Calculated properties

K₂NiO₆Pd₂ (space group C2/m) was studied in r²SCAN+U, where its density of states effective mass for electrons equals 4.4 m₀, its effective conduction band density of states (300 K) equals 2.4e+20 cm⁻³, its ΔE to next CB (same spin) equals 0.07 eV, its hole effective mass equals 19 m₀, its m_dh* equals 17 m₀ and its valence band effective density of states N_v at room temperature equals 1.7e+21 cm⁻³.
Within r²SCAN, a Pd₂B contact on GaN(10-10) is found to have a specific interfacial energy of 1.03 J/m^2.
BeCu₃Se₂Te₂ (space group C2) was studied in r²SCAN, where its Be–neighbour distance averaged over the 4 closest atoms equals 2.327 angstrom and its Cu–neighbour distance averaged over the 4 closest atoms equals 2.454 angstrom.
B₃CsH₈ (space group Cmcm) was studied in r²SCAN shifted to the HSE06 gap, where its RI at 589 nm (along a) equals 1.59, its refractive index along the b axis at 589 nm equals 1.63 and its n (E ∥ c, λ = 589 nm) equals 1.66.
Within r²SCAN, LaRuZn₁₁ (space group C2/m) is found to have an average Bader volume of La of 21.7 Å³, an average Bader volume of Ru of 18.5 Å³ and an average Bader volume of Zn of 15.0 Å³.
the largely disordered Pb₃W/amorphous ZrO₂ interface, interfacial oxygen 7 nm⁻² was studied in r²SCAN (remark: a learned potential made the glass), where its work function of the separated electrode equals 4.414 eV.
L21 AlHfPd₂ was studied in PBEsol, where its K_0 equals 174 GPa.
Within r²SCAN+rVV10, HfSe₄U (space group C2/m) is found to have a N_6d(E_F) of U in states/(eV·U atom) of 0.087, a N_5f(E_F) of U in states/(eV·U atom) of 1.66, a N_5d(E_F) of Hf in states/(eV·Hf atom) of 0.28 and a N_4p(E_F) of Se in states/(eV·Se atom) of 0.048.
In the lab, CdTe (F-43m) shows a band gap of 1.47 eV (direct). sphalerite-type CdTe was studied in WC, where its theoretical band gap equals 0.65 eV.
Within HISS, ordered CuIn₀.₅Al₀.₅Se₀.₅S₁.₅ (space group P1) is found to have an average volume per atom of 20.6 Å³ per atom.
ordered Na₀.₅Li₀.₅NbSe₂ (space group P-3m1) (calculated at 300 K) was studied in r²SCAN, where its ω at 50% κ_ph accumulation (100 nm grains) equals 100 cm^-1 and its ω at 90% κ_ph accumulation (100 nm grains) equals 148 cm^-1.
Within HSE06, Mg substituting for Sc in rock-salt ScS (space group Fm-3m) (1 in 16) is found to have a density of states N(E) averaged over approximately E_F ± 0.4 eV of 0.374 states/eV per atom.
Within r²SCAN, AsC₂SZr₄ (space group P-6m2) is found to have a reflectivity (450 nm) of 42 %, a reflectivity (550 nm) of 38 %, a reflectivity (633 nm) of 46 % and a reflectivity (650 nm) of 48 %.
CaCuN (space group P42/mmc) (at 600 K) was studied in r²SCAN, where its 100 × F_cubic/F_harmonic at classical thermal displacements equals 25, its four-phonon percentage of the total scattering rate of heat-carrying phonons equals 30 and its off-diagonal contribution to lattice thermal conductivity in percent equals 8.
Within LDA, CuMg₂Ni (space group Fm-3m) is found to have a lowest Γ-point phonon frequency excluding acoustic modes (imaginary reported as negative) of 119.3 cm^-1.
Within HSE06, the vacancy–C complex (V_Si–C_Si) in zinc-blende Si₀.₅Ge₀.₅ (space group F-43m) (modeled as an ordered alloy) (remark: C_Si–v_Si(-2) can rearrange into a lower defect; C_Si–v_Si can rearrange into a lower defect; another spin is within 0.1 eV) is found to have a total magnetic moment in charge state -2 of 0 μ_B.